DFT results

| Crystal | Symmetry | Method | Result |
|---|---|---|---|
| orthorhombic La6Ga5Al | Immm, No. 71 | DFT-r2SCAN | minimum La–Ga interatomic distance 3.25 Å; minimum La–Al interatomic distance 3.29 Å |
| LuGa3 | Pm-3m | DFT-r2SCAN | unscreened Drude plasma energy 7.45 eV; lowest volume plasmon energy Ep 14.63 eV; plasmonic FOM (−Re ε/Im ε) at 633 nm 0.36; solar energy absorption of an opaque layer 28 %; T_vis of a 10 nm film 11 %; ⟨ε2^inter⟩ (800–2500 nm) 33 |